Within HSE06, S substituting for Se (site 2 of 3) in Na2GeSe3 [P21/c] (1 in 12) is found to have a substitution energy of -0.10 eV. Within PET-OMAD-S (machine-learned potential), S at the Se position in BiLa₃Se₂ [P-3m1] (1-in-8 replacement) is found to have a substitution energy of -0.33 eV. Sn at the Ta position (14-fold site) in Al₃Ta₅ [Fmmm] (1-in-20 replacement) was studied in PET-OMat-S (machine-learned potential), where its substitution energy equals 1.43 eV. Within rVV10, P substituting for Se (site 9 of 10) in TaTi2Sn2Se10 [P3m1] (1 in 30) is found to have a substitution energy of 1.33 eV. Within HSE06, Ge at the In position (site 3 of 7) in In₇NP₆ [Cm] (1-in-21 replacement) is found to have a substitution energy of 1.04 eV. Mo at the vanadium position in Cu₂VNbGe₄ [P4mm] (1-in-4 replacement) was studied in r2SCAN, where its substitution energy equals 0.37 eV. Ir substituting for Rh in RhZn7 [Fm-3m] (1 in 4) was studied in OFR2 (remark: doubtful: it includes the strain energy of another functional's geometry), where its substitution energy equals 0.45 eV. Within r2SCAN+SOC, B at the C position (next to 3 Mo and 3 Zr) in MoTiZr₂C₄ [R3m] (1-in-16 replacement) is found to have a substitution energy of 0.15 eV. Cr at the Si position in beta-Mg₂SiO₄ (1-in-4 replacement) was studied in HSE06, where its substitution energy equals 3.52 eV. Within HSE06, Ge at the Al position in AlNb₄C₂ [Cmcm] (1-in-4 replacement) is found to have a substitution energy of -0.46 eV. Ge at the Al position (next to 6 Al and 6 V) in Al₃V₂ [P4/m] (1-in-18 replacement) was studied in HSE06, where its substitution energy equals 0.36 eV. Bi at the Al position (next to 3 C) in Al₆C₃N₂ [R-3m] (1-in-18 replacement) was studied in LDA (remark: doubtful: it includes the strain energy of another functional's geometry), where its substitution energy equals 6.59 eV. Within HSE06, Al at the Si position in RuTa₂Si₂ [C2/m] (1-in-12 replacement) (remark: doubtful: it includes the strain energy of another functional's geometry) is found to have a substitution energy of 0.91 eV. Within MS0, Cl substituting for O (4-fold site) in NaUO3 [Pnma] (1 in 24) (remark: doubtful: it includes the strain energy of another functional's geometry) is found to have a substitution energy of 3.60 eV. Cd at the Sn position (site 1 of 3) in Sn₆Nb₆Ca [P6/mmm] (1-in-12 replacement) was studied in PET-OMat-S (machine-learned potential), where its substitution energy equals 1.06 eV. Y at the Hf position (4-fold site) in PdHf₆As₂ [P31m] (1-in-18 replacement) was studied in SOGGA, where its substitution energy equals 0.62 eV. Ba at the Fr position (next to 3 Cl and 3 H) in Fr₃HCl₂ [P-3m1] (1-in-12 replacement) was studied in r2SCAN+D3(BJ) (remark: doubtful: the cell, or its vacuum, may be too small for this result), where its substitution energy equals 0.14 eV. P substituting for As (site 2 of 2) in Cs2Mo3As3 [P-6m2] (1 in 12) was studied in HSE06, where its substitution energy equals -0.27 eV. N at the C position (site 2 of 2) in NbZr₅C₆ [C2/m] (1-in-18 replacement) was studied in r2SCAN, where its substitution energy equals -1.88 eV. Within PET-OMAD-S (machine-learned potential), C substituting for N in Ba2PdCuN [P4/mmm] (1 in 6) is found to have a substitution energy of 2.35 eV. Fe at the Bi position (site 1 of 2) in Bi₃La₄Te [I4/mmm] (1-in-12 replacement) was studied in HSE06 (remark: doubtful: a missing or small moment may come from starting with too little spin, or none), where its substitution energy equals 5.92 eV. Ca substituting for Cd in Cu2CdSnTe4 [I-42m] (1 in 4) was studied in r2SCAN, where its substitution energy equals -1.79 eV. Al at the Sn position (next to 4 Ag and 8 Cu) in Sn₂Cu₃Ag₃ [P4mm] (1-in-8 replacement) was studied in vdW-DF2 (remark: doubtful: it includes the strain energy of another functional's geometry), where its substitution energy equals -0.90 eV. Within PBEsol, Br at the S position (next to 2 Cd and 2 Zn) in Zn₃CdMg₂S₆ [Cm] (1-in-12 replacement) (remark: doubtful: it relaxed to a cell whose proportions differ from the given one's by over 8%) is found to have a substitution energy of 1.63 eV. Within PET-OMat-S (machine-learned potential), Te at the S position (site 6 of 6) in Hg₃Cd₄S₆Se [P1] (1-in-12 replacement) is found to have a substitution energy of 0.33 eV. Within PBEsol, As at the Se position in SnCd₂S₂Se [P3m1] (1-in-4 replacement) is found to have a substitution energy of 0.99 eV. Within SOGGA11, Y at the La position in Rh₂LaP₂ [Cmme] (1-in-6 replacement) (remark: doubtful: it includes the strain energy of another functional's geometry) is found to have a substitution energy of 0.10 eV. Ga at the S position (site 3 of 8) in AsS₂ [P2₁] (1-in-16 replacement) was studied in OFR2 (remark: doubtful: it includes the strain energy of another functional's geometry), where its substitution energy equals 0.65 eV. Within PBEsol, Ge at the Si position in Fe₅B₂Si [Fmmm] (1-in-4 replacement) is found to have a substitution energy of 1.00 eV. Within optB88-vdW, S at the Se position in Bi₂Ni₃Se₂ [I2₁3] (1-in-8 replacement) (remark: doubtful: it includes the strain energy of another functional's geometry) is found to have a substitution energy of -0.63 eV. Within GAM, Zr at the Ni position in Ni₂GeO₄ [Fd-3m] (1-in-8 replacement) (remark: doubtful: it includes the strain energy of another functional's geometry) is found to have a substitution energy of -4.94 eV. Within PET-OMAD-S (machine-learned potential), In substituting for Si in K2SiP2 [Ibam] (1 in 6) is found to have a substitution energy of 1.08 eV.